First-principles data

Formula	Space group	System	Theory	Remark	Result
rhombohedral In3Al2P3As2	R3m, No. 160	-	PBE0	without LO-TO splitting	highest zone-center phonon frequency 443 cm-1
triclinic CsNiThSe3	P-1, No. 2	-	r2SCAN+rVV10	-	field gradient Vzz (Cs) -6.78 ×10²¹ V/m²; field gradient's asymmetry (Cs) 0.51; quadrupole coupling size (Cs) 0.562 MHz; highest NQR line (Cs) 0.117 MHz; field gradient Vzz (Ni) 5.18 ×10²¹ V/m²; field gradient's asymmetry (Ni) 0.31
monoclinic C8H5LiO4	P21/c, No. 14	-	r2SCAN+rVV10	-	distance to the next valence band 0.00 eV
β-Ga2O3	C2/m	Li on Ga's site next to Li on Ga's site	HSE06 hybrid DFT	the host may rearrange around Li_Ga–Li_Ga(+2)	binding energy (positive if they attract) (Li_Ga(+1) + Li_Ga(+1) → Li_Ga–Li_Ga(+2)) 1.78 eV
a-ScTaO4/GaN stack	-	-	r2SCAN with hybrid band edges	a learned potential made the glass; this method failed a lab check: barrier for electrons	electron barrier 1.58 eV
trigonal ordered Mg0.2Zn0.8Se	P3m1, No. 156	-	r2SCAN, at 0 K, by one route	-	spontaneous polarisation 56.8 μC/cm²
triclinic Rb4CoO4	P-1, No. 2	-	r2SCAN+U	-	distance to the next valence band of its spin 0.00 eV
triclinic C16H28Cu4I4N4O2S2	P-1, No. 2	-	r2SCAN+rVV10	-	bulk over shear modulus 2.23; longitudinal sound speed 2.90 km/s; transverse sound speed 1.53 km/s; mean sound speed 1.72 km/s; Debye temperature 224 K; minimum lattice thermal conductivity 0.64 W/(m K)